Calculated properties

r²SCAN gives Ta2Si (space group I4/mcm) a superconducting transition temperature for μ* = 0.10 of 0.65 K and a superconducting transition temperature for μ* = 0.16 of 0.00 K.
GFN1-xTB (tight binding) predicts that Si2GeSn (space group P3m1) (-2% biaxial strain in the (10-10) plane) has a total energy per atom referenced to zero strain of 8.502 meV/atom and a mean in-plane stress σ∥ (positive = tensile) of -2.767 GPa.
HSE06 gives C20H24N2O14Rb2(1-11) surface (space group P-1) (H (out of HO2) termination above O (out of HO), a half layer of H, HO, H (out of HO), 2 O (out of HO2) and H, from the bulk band edges) a surface electron affinity (EA) of 3.97 eV.
r²SCAN+rVV10 gives BaCa2Sb2(10-10) surface (space group P-3m1) (a half layer of Ba termination above CaSb, from the bulk band edges) an E_vac − E_VBM of 3.19 eV.
r²SCAN gives LaCuSi(0001) surface (space group P6_3/mmc) (a half layer of La termination above CuSi) an electron work function of 1.76 eV.
r²SCAN+rVV10 predicts that TlSe-type KInS2 (space group I4/mcm) (remark: doubtful: it includes the strain energy of another functional's geometry) has a heat of formation of -1.19 eV/atom.
Boltzmann equation in the hybrid HSE06 predicts that SnGe2Si (space group I-42d) has a coherence (tunnelling) conductivity normalised to total κL at room temperature (HSE06 + BTE) of 0.56 %, a lattice thermal conductivity anisotropy ratio κ_max/κ_min at room temperature (BTE, HSE06) of 1.16, a HSE06-BTE phonon thermal conductivity at room temperature, minimised over all directions of 27.20 W m-1 K-1, a HSE06-BTE average phonon linewidth normalized by frequency at room temperature of 0.25 % and an orientation-averaged phonon thermal conductivity at room temperature calculated with the HSE06 hybrid functional of 30.04 W m-1 K-1.
r²SCAN gives Y3MgCuAu2In2 (space group Amm2) an unscreened Drude plasma energy of 3.73 eV, a minimum Drude plasma frequency over polarization directions of 2.45 eV, a lowest plasmon frequency of 12.81 eV, a negative of the ratio of the real to the imaginary part of the permittivity at 633 nm of 0.28, a solar-weighted absorptance of an optically thick sample of 40 % and a luminous transmittance of a 10 nm thick film of 28 %.
r²SCAN, from the optical spectrum predicts that L12 Cu3Zn has an ωp,intra of 8.99 eV.
r²SCAN+rVV10 predicts that K4U3PuS8 (space group R-3m) has a V/N of 26.6 Å3/atom.
PET-MAD-S 1.6 (machine-learned potential) gives Hf4CN2 (space group I-4m2) a V/N of 13.5 Å3/atom.
r²SCAN gives Sr3Zn8In3 (space group Immm) a heat of formation of -0.29 eV/atom.
r²SCAN gives Pd6AuIn2 (space group C2/m) an In-site Vzz of -0.46 ×10²¹ V/m², an asymmetry parameter η of the In EFG tensor of 0.50, an absolute value of the nuclear quadrupole coupling constant of indium of 8.57 MHz and a frequency of the uppermost In NQR line of 1.40 MHz.
r²SCAN gives Sc3Pd2Zn7 (space group R-3m) (remark: metallic, and in good metals electrons carry most of the heat) a ratio of bulk modulus to shear modulus of 2.53, a longitudinal wave velocity of 4.82 km s⁻¹, a shear sound velocity of 2.45 km s⁻¹, an average sound speed v_avg of 2.75 km s⁻¹, a characteristic Debye temperature Θ of 323 K and a κL,min of 0.84 W m-1 K-1.
r²SCAN+rVV10 with HSE06 band edges predicts that cubic GaN(110) grown on Ba3As2O8(01-12) has a barrier height for holes going from GaN to Ba3As2O8 of 2.34 eV and a barrier height for electrons going from Ba3As2O8 to GaN of -0.92 eV.
DD-PBE0 gives SnS2 (space group P2_1) a calculated band gap of 3.01 eV. As measured, SnS2 (P-3m1) has a band gap of 2.1 eV (n-type).
r²SCAN gives Sc3SiC3 (space group Cmcm) an elastic stiffness constant C11 of 314 GPa, an elastic stiffness constant C12 of 87.4 GPa, an elastic stiffness constant C13 of 70.8 GPa, an elastic stiffness constant C22 of 268 GPa, an elastic stiffness constant C23 of 60.7 GPa and an elastic stiffness constant C33 of 329 GPa.
r²SCAN+rVV10 with HSE06 band edges predicts that W(110) in contact with BeAl2O4(101) has a Schottky barrier height for electrons of 4.11 eV.
r²SCAN+rVV10 gives non-crystalline Si0.05C0.58H0.37 (2.459 g/cc) (remark: a learned potential made the glass; the glass is under strong stress) a harmonic heat capacity at 500 K of 1.46 J/g·K and a harmonic heat capacity at 600 K of 1.68 J/g·K.
PBEsol predicts that the point defect Al_Pt^0 in RhPtAl2 (space group Cmmm) (32 atoms per supercell) has a mean density of states in a window of roughly ±0.4 eV centred on EF of 0.329 states/eV per atom.
HSE06 gives Sr7Mn6O18(O2) (space group Amm2) a calculated band gap of 2.85 eV.
PBEsol+DMFT at 600 K with a fixed double counting predicts that NiPd (space group P4/nmm) has a magnetic-ion character at the poorer band edge in DMFT, set to 0 if gapless or if a wide band determines the gap of 0.00 %.
r²SCAN+rVV10 gives Cs2GeSe3(001) surface (space group C2/m) (Se termination above Cs, from the bulk band edges) a surface electron affinity (EA) of 2.80 eV.
r²SCAN gives CsCl-type ScRu a 3d-projected electron count per Sc site in the occupied bands of 1.8, a DOS-weighted average of E − EF over occupied Sc 3d states of -1.80 eV, a 4d-projected electron count per Ru site in the occupied bands of 7.6 and a DOS-weighted average of E − EF over occupied Ru 4d states of -1.64 eV.
r²SCAN gives Ga4AlSb5 (space group R3m) a frequency of the lowest Γ-point optical mode (negative values denote imaginary frequencies) of 34.72 cm-1, an average κL at room temperature of 31.76 W m-1 K-1, a κL perpendicular to c at room temperature of 34.18 W m-1 K-1, a lattice thermal conductivity κL along c at room temperature of 26.93 W m-1 K-1 and a mean κ_lat of the monoisotopic crystal at room temperature of 32.44 W m-1 K-1.
r²SCAN predicts that 2H-SiC (space group P6_3mc) (calculated at 300 K) has a frequency at which the normalised accumulated lattice thermal conductivity reaches 50% of 166 cm-1 and a frequency at which the normalised accumulated lattice thermal conductivity reaches 90% of 364 cm-1.
r²SCAN with HSE06 band edges predicts that AlSc on amorphous Al2O3 (remark: a learned potential made the glass; doubtful) has a Schottky barrier height for holes of 4.838 eV.
LDA gives NaLiZnO2 (space group P3m1) a calculated band gap of 1.69 eV.
r²SCAN predicts that a pair of Ba_Si and Si_Ba antisite defects in BaSi7N10 (space group Pc) (charge: 0) (remark: ends as another defect, in which an exchanged atom lies far from the site that it was given) has an E_f (close antisite pair) of 10.35 eV.
r²SCAN predicts that CoNiW2P4 (space group P-3m1) (at 1.5 GPa) has an a-axis length of 3.302 Å, a unit cell dimension c of 11.13 Å, a density of 9.622 g cm⁻³, an average distance from each atom to its closest neighbor of 2.312 Å, a shortest Co nearest-neighbour distance of 2.243 Å and a longest Co–X distance (X = first-shell neighbor) of 2.243 Å.
HSE06 with spin–orbit coupling gives electron carriers in GeAs2O7 (space group P-1) a 300 K Seebeck coefficient when doped to 1e+18 carriers per cubic centimeter of -387 uV/K, a 300 K Seebeck coefficient when doped to 1e+19 carriers per cubic centimeter of -198 uV/K and a 300 K Seebeck coefficient when doped to 1e+20 carriers per cubic centimeter of -61 uV/K.
r²SCAN predicts that TlIrF6 (space group R-3m) has a CBM effective mass of 11.00 m0.